{"compound": "Ruddlesden-Popper Ca3Ti2O7(100) on monoclinic La2Si2O7(011)", "method": "r2SCAN+rVV10 with HSE06 band edges", "valence band offset E_v(Ca3Ti2O7) − E_v(La2Si2O7) [eV]": 0.55, "conduction band offset E_c(Ca3Ti2O7) − E_c(La2Si2O7) [eV]": -2.37}
{"compound": "cubic SrN2O6(100) on rhombohedral ZnTiO3(10-14)", "method": "r2SCAN+rVV10 with HSE06 band edges", "valence band offset E_v(SrN2O6) − E_v(ZnTiO3) [eV]": -1.22, "conduction band offset E_c(SrN2O6) − E_c(ZnTiO3) [eV]": -0.20}